| crystal | symmetry | method | energy released in the reaction with solid sulfur [eV per S atom] | first-step mass gain due to S uptake [%] |
|---|---|---|---|---|
| A15 Mo3Os | Pm-3n, cubic | r²SCAN | 1.48 | 35.8 |